Computed values

Crystal, Symmetry, Functional, Remark, Result
CuRhTe₂, P3̄m1, r2SCAN meta-GGA, -, total magnetic moment per formula unit 0.00 μB
GdCuO₂, P6₃/mmc, r2SCANh, other calculations of this phase find no net moment, total spin moment 7.0 μB/formula unit